According to PET-OMat-S (machine-learned potential), Sc12SbAsSe10 (space group C2/m) has a formation energy of -1.5 eV per atom.
According to r2SCAN, LaHfRh2 (space group Cmcm) has an absorption of a small sphere in water (400 to 700 nm) of 15 μm²/μm³ and an absorption of a small sphere in water (700 to 1350 nm) of 5.6 μm²/μm³.
According to r2SCAN+rVV10 with HSE06 band edges, Eu on Ca's site in Sr2CaP2 (space group Ibam) (in the growth that favours it most) has a formation energy with Fermi level in mid gap of 0.22 eV.
At the r2SCAN+U level, FeAsO4 (space group P-1) shows a mean spins with what they induce (Fe) of 5 μB.
At the r2SCAN level, a dilute W solute in delta-AuSn (space group P63/mmc) (remark: it replaces Au) shows a heat of solution at saturation of 2.14 eV and a change of volume of -5.7 Å³ per solute atom.
At the r2SCAN level, HfNiGa (space group P-62m) (+3% biaxial strain parallel to (0001)) shows a volume of 16 Å³ per atom.
At the HSE06 level, Y5Mg (space group P-6m2) shows a bulk modulus of 38 GPa.
At the HSE06 with spin–orbit coupling level, BaIn (space group Cmcm) shows a undoped Seebeck coefficient (c, 300 K) of 0 μV/K, a undoped Seebeck coefficient (c, 600 K) of -3 μV/K and a undoped Seebeck coefficient (c, 900 K) of -10 μV/K.
According to r2SCAN, a fluorine atom occupying a carbon lattice site complexed with a vanadium atom occupying a silicon lattice site in 4H-silicon carbide (space group P63mc) (remark: at or just beyond a band edge in HSE06) has a transition level above valence band (-1/-2) of 2.72 eV.
At the r2SCAN level, Y3Fe8Al (space group R3m) shows a states at the Fermi level of 0.65 per eV per atom.
According to r2SCAN with spin–orbit coupling, holes in Bi2O2S (space group I4/mmm) (remark: The undoped crystal's own electrons and holes change the coefficient by 10 μV/K or more up to 10¹⁹ per cm³ at 900 K, and the second set's often at heavier doping and lower temperature too. Those values hang on the gap, and on giving electrons and holes the same relaxation time. r2SCAN usually makes a gap too narrow. HSE06 gives these bands a gap of 1.27 eV) has a Seebeck coefficient at 900 K (doping 1e+18 per cm³) of 223 μV/K, a Seebeck coefficient at 900 K (doping 1e+19 per cm³) of 643 μV/K, a Seebeck coefficient at 900 K (doping 1e+20 per cm³) of 462 μV/K and a Seebeck coefficient at 900 K (doping 1e+21 per cm³) of 261 μV/K.
According to r2SCAN+rVV10, CsTl5Bi2 (space group Immm) has a field gradient Vzz (Cs) of -5.27 ×10²¹ V/m², a field gradient's asymmetry (Cs) of 0.30, a quadrupole coupling size (Cs) of 0.437 MHz, a highest NQR line (Cs) of 0.093 MHz, a field gradient Vzz (Bi) of 19.2 ×10²¹ V/m² and a field gradient's asymmetry (Bi) of 0.82.
At the r2SCAN+rVV10 shifted to the HSE06 gap level, silicon monotelluride (space group C2) shows a calculated onset above band gap of 0.30 eV, an onset of direct absorption at 10 per μm of 1.34 eV and an efficiency of an ideal solar cell 0.5 μm thick by direct absorption of 22.3 %.
At the r2SCAN with spin–orbit coupling level, p-type carriers in Ruddlesden-Popper Ba2ZrS4 (remark: The undoped crystal's own electrons and holes change the coefficient by 10 μV/K or more up to 10¹⁹ per cm³ at 900 K, and the second set's often at heavier doping and lower temperature too. Those values, of which some even have their sign reversed, hang on the gap, and on giving electrons and holes the same relaxation time. r2SCAN usually makes a gap too narrow. HSE06 gives these bands a gap of 1.35 eV) shows a highest power factor over relaxation time (300 K) of 16 ×10¹⁰ W/(m K² s), a highest power factor over relaxation time (600 K) of 36 ×10¹⁰ W/(m K² s) and a highest power factor over relaxation time (900 K) of 48 ×10¹⁰ W/(m K² s).
At the r2SCAN level, K2BaCdBiSb (space group Pmc21) shows a r2SCAN gap without the coupling of 0.33 eV.
According to r2SCAN+U, Sr2NdCu2NbO8 (space group I4/mcm) has a largest spin moment within a sphere without 4f moments of 0.60 μB, a mean spin splitting in the top 1 eV of filled states of 0.002 eV, a mean spin splitting in the bottom 1 eV of empty states of 0.00 eV and a best other order less best altermagnet of 0.0 meV per magnetic atom.